Computed values

formula	space group	functional	result
Y2CuAuO4	P-6m2	r2SCAN meta-GGA	Y phonon band center 177 cm-1; Cu phonon band center 160 cm-1; Au phonon band center 86 cm-1; O phonon band center 434 cm-1
Cu2GaAlS4	I-42m	r2SCAN meta-GGA	Cu phonon band center 120 cm-1; Ga phonon band center 178 cm-1; Al phonon band center 322 cm-1; S phonon band center 284 cm-1
LiCoAs	P4/nmm	r2SCAN meta-GGA	Li phonon band center 297 cm-1; Co phonon band center 207 cm-1; As phonon band center 175 cm-1
YPSe3S	P-1	r²SCAN+rVV10	Y phonon band center 134 cm-1; P phonon band center 385 cm-1; Se phonon band center 139 cm-1; S phonon band center 244 cm-1
Ba5Ru2O9(O2)	C2/c	r2SCAN meta-GGA	Ba phonon band center 100 cm-1; Ru phonon band center 256 cm-1; O phonon band center 367 cm-1
GdCrTeO6	P-31c	r²SCAN+U	Gd phonon band center 121 cm-1; Cr phonon band center 330 cm-1; Te phonon band center 261 cm-1; O phonon band center 466 cm-1
wurtz-stannite Cu2FeSiS4	-	r2SCAN meta-GGA	Cu phonon band center 121 cm-1; Fe phonon band center 168 cm-1; Si phonon band center 376 cm-1; S phonon band center 282 cm-1
TiPd4Al5	P4/mmm	r2SCAN meta-GGA	Ti phonon band center 214 cm-1; Pd phonon band center 111 cm-1; Al phonon band center 262 cm-1
Ta2FePtSn2	I-42d	r2SCAN meta-GGA	Ta phonon band center 138 cm-1; Fe phonon band center 257 cm-1; Pt phonon band center 140 cm-1; Sn phonon band center 164 cm-1
EuMnSbF	P4/nmm	r2SCAN meta-GGA	average phonon frequency ⟨ω⟩ 148 cm-1; Debye temp. (from avg. phonon frequency) 283 K; width of the largest phonon bandgap 9 cm-1; vibrational zero-point energy 27.4 meV/atom; specific heat cv at 298 K 0.273 J g⁻¹ K⁻¹
CdIn2GeAs4	I-42m	r²SCAN+rVV10	average phonon frequency ⟨ω⟩ 153 cm-1; Debye temp. (from avg. phonon frequency) 294 K; width of the largest phonon bandgap 16 cm-1; vibrational zero-point energy 28.5 meV/atom; specific heat cv at 298 K 0.264 J g⁻¹ K⁻¹
pyrite-type PdN2	Pa-3	r2SCAN meta-GGA	Pd phonon band center 148 cm-1; N phonon band center 557 cm-1
D022 NbAl3	-	r2SCAN meta-GGA	average phonon frequency ⟨ω⟩ 266 cm-1; Debye temp. (from avg. phonon frequency) 509 K; width of the largest phonon bandgap 0 cm-1; vibrational zero-point energy 49.4 meV/atom; specific heat cv at 298 K 0.497 J g⁻¹ K⁻¹
MnGaIrO6	C2/c	r²SCAN+U	average phonon frequency ⟨ω⟩ 386 cm-1; Debye temp. (from avg. phonon frequency) 740 K; width of the largest phonon bandgap 0 cm-1; vibrational zero-point energy 71.8 meV/atom; specific heat cv at 298 K 0.401 J g⁻¹ K⁻¹
La3Ni4Ge4	Immm	r2SCAN meta-GGA	La phonon band center 99 cm-1; Ni phonon band center 143 cm-1; Ge phonon band center 161 cm-1
Sc4Bi3Te	Cmmm	r²SCAN+rVV10	Sc phonon band center 171 cm-1; Bi phonon band center 88 cm-1; Te phonon band center 106 cm-1
ZnBeO2	I-42d	r2SCAN meta-GGA	Zn phonon band center 195 cm-1; Be phonon band center 649 cm-1; O phonon band center 506 cm-1
ZnSnSbAs	I212121	r²SCAN+rVV10	average phonon frequency ⟨ω⟩ 142 cm-1; Debye temp. (from avg. phonon frequency) 272 K; width of the largest phonon bandgap 0 cm-1; vibrational zero-point energy 26.3 meV/atom; specific heat cv at 298 K 0.250 J g⁻¹ K⁻¹
AuSb2F12	P-1	r²SCAN+rVV10	Au phonon band center 104 cm-1; Sb phonon band center 238 cm-1; F phonon band center 321 cm-1
K2Mg3Cl8	C2/m	r²SCAN+rVV10	K phonon band center 119 cm-1; Mg phonon band center 239 cm-1; Cl phonon band center 164 cm-1
β-V3S	-	r2SCAN meta-GGA	V phonon band center 239 cm-1; S phonon band center 330 cm-1
GaCrV2O6	R3	r²SCAN+U	Ga phonon band center 221 cm-1; Cr phonon band center 305 cm-1; V phonon band center 295 cm-1; O phonon band center 458 cm-1
LaYV2O8	I-4m2	r2SCAN meta-GGA	La phonon band center 148 cm-1; Y phonon band center 163 cm-1; V phonon band center 427 cm-1; O phonon band center 420 cm-1
CuMnZrS4	Imma	r2SCAN meta-GGA	average phonon frequency ⟨ω⟩ 196 cm-1; Debye temp. (from avg. phonon frequency) 376 K; width of the largest phonon bandgap 0 cm-1; vibrational zero-point energy 36.4 meV/atom; specific heat cv at 298 K 0.474 J g⁻¹ K⁻¹